TlHgAuS2 (space group P2/c)
functional: r2SCAN+rVV10
EFG V_zz (Tl): 6.07 ×10²¹ V/m²
EFG V_zz (S): -4.62 ×10²¹ V/m²
η of the EFG at S: 0.75
magnitude of the S quadrupole coupling constant: 7.75 MHz
highest pure quadrupole resonance frequency of sulfur: 4.22 MHz

GaBiSr2O6 (space group I4/m, #87)
functional: DFT (r2SCAN)
EFG V_zz (Sr): -5.79 ×10²¹ V/m²
η of the EFG at Sr: 0.00
magnitude of the Sr quadrupole coupling constant: 42.7 MHz
highest pure quadrupole resonance frequency of strontium: 7.12 MHz
EFG V_zz (Bi): 0.53 ×10²¹ V/m²
η of the EFG at Bi: 0.00

Ta3TiMg3N8 (space group R-3m, #166)
functional: DFT (r2SCAN)
EFG V_zz (Mg): 0.17 ×10²¹ V/m²
η of the EFG at Mg: 0.56
magnitude of the Mg quadrupole coupling constant: 0.820 MHz
highest pure quadrupole resonance frequency of magnesium: 0.233 MHz
EFG V_zz (Ti): -0.88 ×10²¹ V/m²
η of the EFG at Ti: 0.00

C6H9NO4 (space group P212121, #19)
functional: r2SCAN+rVV10
EFG V_zz (N): -7.52 ×10²¹ V/m²
η of the EFG at N: 0.27
magnitude of the N quadrupole coupling constant: 3.72 MHz
highest pure quadrupole resonance frequency of nitrogen: 3.04 MHz

Mg11LaLi (space group C2/m, #12)
functional: DFT (r2SCAN)
EFG V_zz (Li): -0.06 ×10²¹ V/m²
η of the EFG at Li: 0.11
magnitude of the Li quadrupole coupling constant: 0.056 MHz
highest pure quadrupole resonance frequency of lithium: 0.028 MHz
EFG V_zz (La): 3.62 ×10²¹ V/m²
η of the EFG at La: 0.30

Y2ScRh5Si2 (space group P4/mbm)
functional: DFT (r2SCAN)
EFG V_zz (Y): -4.36 ×10²¹ V/m²
η of the EFG at Y: 0.97
EFG V_zz (Sc): -0.37 ×10²¹ V/m²
η of the EFG at Sc: 0.00
magnitude of the Sc quadrupole coupling constant: 1.98 MHz
highest pure quadrupole resonance frequency of scandium: 0.423 MHz

In5Pd2Ti4 (space group P2/m, #10)
functional: DFT (r2SCAN)
EFG V_zz (Pd): -4.87 ×10²¹ V/m²
η of the EFG at Pd: 0.43
magnitude of the Pd quadrupole coupling constant: 77.7 MHz
highest pure quadrupole resonance frequency of palladium: 22.6 MHz

GaZnAu3Ag (space group P21/m, #11)
functional: DFT (r2SCAN)
EFG V_zz (Ag): 2.11 ×10²¹ V/m²
η of the EFG at Ag: 0.78
EFG V_zz (Zn): 2.81 ×10²¹ V/m²
η of the EFG at Zn: 0.32
magnitude of the Zn quadrupole coupling constant: 8.28 MHz
highest pure quadrupole resonance frequency of zinc: 2.44 MHz

C11H11NO4 (space group P21, #4)
functional: r2SCAN+rVV10
EFG V_zz (N): -8.58 ×10²¹ V/m²
η of the EFG at N: 0.26
magnitude of the N quadrupole coupling constant: 4.24 MHz
highest pure quadrupole resonance frequency of nitrogen: 3.46 MHz

ZnRh3La2As4 (space group P-4m2, #115)
functional: DFT (r2SCAN)
EFG V_zz (La): -2.09 ×10²¹ V/m²
η of the EFG at La: 0.11
magnitude of the La quadrupole coupling constant: 10.4 MHz
highest pure quadrupole resonance frequency of lanthanum: 2.23 MHz
EFG V_zz (Zn): -0.88 ×10²¹ V/m²
η of the EFG at Zn: 0.00

GaK3Se3 (space group P21/c, #14)
functional: r2SCAN+rVV10
EFG V_zz (Ga): 4.82 ×10²¹ V/m²
η of the EFG at Ga: 0.65
magnitude of the Ga quadrupole coupling constant: 19.9 MHz
highest pure quadrupole resonance frequency of gallium: 10.6 MHz

C6H4Br2ClN (space group P21/c, #14)
functional: r2SCAN+rVV10
EFG V_zz (N): -8.61 ×10²¹ V/m²
η of the EFG at N: 0.29
magnitude of the N quadrupole coupling constant: 4.26 MHz
highest pure quadrupole resonance frequency of nitrogen: 3.50 MHz
EFG V_zz (Cl): 35.3 ×10²¹ V/m²
η of the EFG at Cl: 0.11

CsTl2BS3 (space group P21/m)
functional: r2SCAN+rVV10
EFG V_zz (Cs): 4.54 ×10²¹ V/m²
η of the EFG at Cs: 0.77
magnitude of the Cs quadrupole coupling constant: 0.376 MHz
highest pure quadrupole resonance frequency of cesium: 0.076 MHz
EFG V_zz (Tl): -13.8 ×10²¹ V/m²
η of the EFG at Tl: 0.82

Sn3Ni2Ca3 (space group C2/m, #12)
functional: DFT (r2SCAN)
EFG V_zz (Ni): 4.12 ×10²¹ V/m²
η of the EFG at Ni: 0.78
magnitude of the Ni quadrupole coupling constant: 16.1 MHz
highest pure quadrupole resonance frequency of nickel: 8.83 MHz

AuAgLa2 (space group Pm, #6)
functional: DFT (r2SCAN)
EFG V_zz (Ag): 7.03 ×10²¹ V/m²
η of the EFG at Ag: 0.08

IrFeCr2 (space group Immm, #71)
functional: DFT (r2SCAN)
EFG V_zz (Cr): -1.59 ×10²¹ V/m²
η of the EFG at Cr: 0.88
magnitude of the Cr quadrupole coupling constant: 5.78 MHz
highest pure quadrupole resonance frequency of chromium: 3.25 MHz
EFG V_zz (Fe): -2.53 ×10²¹ V/m²
η of the EFG at Fe: 0.68

Ni4SrC2 (space group Cmmm, #65)
functional: DFT (r2SCAN)
EFG V_zz (Sr): -10.6 ×10²¹ V/m²
η of the EFG at Sr: 0.01
magnitude of the Sr quadrupole coupling constant: 78.0 MHz
highest pure quadrupole resonance frequency of strontium: 13.0 MHz
EFG V_zz (C): 1.96 ×10²¹ V/m²
η of the EFG at C: 0.02

BaTlNaO3 (space group C2/c, #15)
functional: DFT (r2SCAN)
EFG V_zz (Ba): -1.63 ×10²¹ V/m²
η of the EFG at Ba: 0.47
magnitude of the Ba quadrupole coupling constant: 9.31 MHz
highest pure quadrupole resonance frequency of barium: 4.82 MHz

Cu9PdRh2 (space group P4/mmm, #123)
functional: DFT (r2SCAN)
EFG V_zz (Rh): -0.62 ×10²¹ V/m²
η of the EFG at Rh: 0.00
EFG V_zz (Pd): 0.67 ×10²¹ V/m²
η of the EFG at Pd: 0.00
magnitude of the Pd quadrupole coupling constant: 10.6 MHz
highest pure quadrupole resonance frequency of palladium: 3.19 MHz

Ag2YBa (space group P4/mmm, #123)
functional: DFT (r2SCAN)
EFG V_zz (Ag): -1.64 ×10²¹ V/m²
η of the EFG at Ag: 0.00

Tl2GaTiCl6 (space group P-1)
functional: r2SCAN+U+rVV10
EFG V_zz (Ti): 8.41 ×10²¹ V/m²
η of the EFG at Ti: 0.26
magnitude of the Ti quadrupole coupling constant: 50.2 MHz
highest pure quadrupole resonance frequency of titanium: 10.7 MHz

Mo2NbGe6 (space group C222, #21)
functional: DFT (r2SCAN)
EFG V_zz (Nb): -0.73 ×10²¹ V/m²
η of the EFG at Nb: 0.15
magnitude of the Nb quadrupole coupling constant: 5.63 MHz
highest pure quadrupole resonance frequency of niobium: 0.937 MHz
EFG V_zz (Mo): 1.04 ×10²¹ V/m²
η of the EFG at Mo: 0.83

Mn5Mo2SiB2 (space group P4/mbm, #127)
functional: DFT (r2SCAN)
EFG V_zz (Mo): 7.85 ×10²¹ V/m²
η of the EFG at Mo: 0.03
magnitude of the Mo quadrupole coupling constant: 4.18 MHz
highest pure quadrupole resonance frequency of molybdenum: 1.25 MHz
EFG V_zz (Si): 0.34 ×10²¹ V/m²
η of the EFG at Si: 0.00

Ti3NiTe6 (space group R-3, #148)
functional: DFT (r2SCAN)
EFG V_zz (Ni): -0.52 ×10²¹ V/m²
η of the EFG at Ni: 0.00
magnitude of the Ni quadrupole coupling constant: 2.03 MHz
highest pure quadrupole resonance frequency of nickel: 1.01 MHz
EFG V_zz (Te): 11.5 ×10²¹ V/m²
η of the EFG at Te: 0.23

AgMnY2 (space group P4/mmm, #123)
functional: DFT (r2SCAN)
EFG V_zz (Y): -0.26 ×10²¹ V/m²
η of the EFG at Y: 0.00
EFG V_zz (Mn): 1.78 ×10²¹ V/m²
η of the EFG at Mn: 0.00
magnitude of the Mn quadrupole coupling constant: 14.2 MHz
highest pure quadrupole resonance frequency of manganese: 4.26 MHz

CuPt7Pd2Sb2 (space group Cmmm, #65)
functional: DFT (r2SCAN)
EFG V_zz (Pd): -7.97 ×10²¹ V/m²
η of the EFG at Pd: 0.03
magnitude of the Pd quadrupole coupling constant: 127 MHz
highest pure quadrupole resonance frequency of palladium: 38.1 MHz
EFG V_zz (Cu): 1.19 ×10²¹ V/m²
η of the EFG at Cu: 0.47

KRbSiS3 (space group C2/m, #12)
functional: r2SCAN+rVV10
EFG V_zz (Rb): 2.78 ×10²¹ V/m²
η of the EFG at Rb: 0.09
magnitude of the Rb quadrupole coupling constant: 8.97 MHz
highest pure quadrupole resonance frequency of rubidium: 4.49 MHz
EFG V_zz (K): 1.11 ×10²¹ V/m²
η of the EFG at K: 0.88

PuPa3Cs2O12 (space group R-3m, #166)
functional: DFT (r2SCAN)
EFG V_zz (Cs): 0.73 ×10²¹ V/m²
η of the EFG at Cs: 0.00
magnitude of the Cs quadrupole coupling constant: 0.061 MHz
highest pure quadrupole resonance frequency of cesium: 0.013 MHz

LaPO (space group Cmcm, #63)
functional: DFT (r2SCAN)
EFG V_zz (O): 0.81 ×10²¹ V/m²
η of the EFG at O: 0.25
magnitude of the O quadrupole coupling constant: 0.502 MHz
highest pure quadrupole resonance frequency of oxygen: 0.149 MHz

MgScB (space group R-3m, #166)
functional: DFT (r2SCAN)
EFG V_zz (Sc): 1.05 ×10²¹ V/m²
η of the EFG at Sc: 0.00
magnitude of the Sc quadrupole coupling constant: 5.57 MHz
highest pure quadrupole resonance frequency of scandium: 1.19 MHz
EFG V_zz (Mg): -0.71 ×10²¹ V/m²
η of the EFG at Mg: 0.00

Rh2PtGa2 (space group P-3m1)
functional: DFT (r2SCAN)
EFG V_zz (Rh): -0.83 ×10²¹ V/m²
η of the EFG at Rh: 0.00
EFG V_zz (Ga): 1.58 ×10²¹ V/m²
η of the EFG at Ga: 0.00
magnitude of the Ga quadrupole coupling constant: 6.52 MHz
highest pure quadrupole resonance frequency of gallium: 3.26 MHz

SrAu2Al (space group Pnma)
functional: DFT (r2SCAN)
EFG V_zz (Sr): -3.04 ×10²¹ V/m²
η of the EFG at Sr: 0.62
magnitude of the Sr quadrupole coupling constant: 22.4 MHz
highest pure quadrupole resonance frequency of strontium: 3.61 MHz
EFG V_zz (Al): 2.07 ×10²¹ V/m²
η of the EFG at Al: 0.04